{"compound": "ε-GaTe", "method": "PBE+D3(BJ)", "unit cell volume (8 atoms) [Å³]": 238.6}
{"compound": "tetragonal BaCaTc₂O₆", "space_group": "I4/mcm", "method": "r2SCAN", "unit cell volume [Å³]": 500.0, "number of atoms in the cell": 40}